DFT results

## monoclinic InHg2AgS4 (#8), (010) slab, 6.2 Å thin film
HSEsol results
surface EA: 3.91 eV

## hexagonal perovskite MgBa3Sb2O9, evaluated at temperature T = 600 K
r2SCAN results
a-axis phonon thermal conductivity κph: 1.7 W/m·K
κL,b: 1.7 W/m·K
κph ∥ c: 1.9 W/m·K

## cubic AlFeSr2O6 (#225)
r2SCAN+U results
enthalpy of formation: -2.58 eV per atom

## rhombohedral Sm3CeRb3S8 (#166)
r2SCAN+rVV10 results
mean Bader charge on rubidium atoms: 0.82 e
mean Bader charge on cerium atoms: 1.97 e
mean Bader charge on samarium atoms: 1.96 e
mean Bader charge on sulfur atoms: -1.29 e

## rhombohedral ZnAu4Mg2Y (#166)
r2SCAN results
DOS at the Fermi level (SOC included): 0.42 per eV per atom

## Pd2OF2 (I41/amd)
r2SCAN results
E_hull: 109 meV/atom
cohesive energy per atom: 3.53 eV per atom
ρ: 4.72 g/cm^3

## tetragonal Co2HfPa (#139)
r2SCAN results
bulk modulus B0: 127 GPa

## Cu2SiSe3 (Cc), holes
HSE06+SOC results
Seebeck coefficient at 300 K and a carrier concentration of 1e+18 cm⁻³: 484 uV/K
Seebeck coefficient at 300 K and a carrier concentration of 1e+19 cm⁻³: 293 uV/K
Seebeck coefficient at 300 K and a carrier concentration of 1e+20 cm⁻³: 142 uV/K
Seebeck coefficient at 300 K and a carrier concentration of 1e+21 cm⁻³: 57 uV/K

## orthorhombic GaYLa2 (#63)
r2SCAN results
Fermi-level DOS projected onto La 5d orbitals (per eV per La atom): 0.83
Fermi-level DOS projected onto La 4f orbitals (per eV per La atom): 0.10
Fermi-level DOS projected onto Y 4d orbitals (per eV per Y atom): 0.94
Fermi-level DOS projected onto Ga 4s orbitals (per eV per Ga atom): 0.023
Fermi-level DOS projected onto Ga 4p orbitals (per eV per Ga atom): 0.48

## rhombohedral CuNi2Co (#166), (11-20) slab, 7.4 Å thin film
r2SCAN+rVV10 results
WF: 4.38 eV

## monoclinic Ru2Sr2Ge2N (#12)
r2SCAN results
remark: metallic, and in good metals electrons carry most of the heat
Pugh ratio (K/G): 1.78
longitudinal wave speed cL: 4.46 km/s
vt: 2.53 km/s
average sound speed v_avg: 2.81 km/s
Debye temperature: 308 K
minimum lattice thermal conductivity: 0.72 W/m·K

## triclinic C18H19NO (#2)
r2SCAN+rVV10 shifted to the HSE06 gap results
long-wavelength limit of the optical refractive index n∞: 1.76
optical dielectric constant: 3.10
n at 589 nm: 1.82
long-wavelength refractive-index anisotropy: 0.286
birefringence value (Δn) at λ = 589 nm: 0.350
V-number: 18